DFT results

trigonal BaNb2O6 (barium metaniobate) in P-31m
functional: G0W0@r2SCAN
calculated smallest vertical QP gap minus fundamental QP gap (G₀W₀ without e–h interaction): 0.27 eV

orthorhombic La3InO6 in Cmc21
functional: G0W0@r2SCAN
calculated smallest vertical QP gap minus fundamental QP gap (G₀W₀ without e–h interaction): 0.10 eV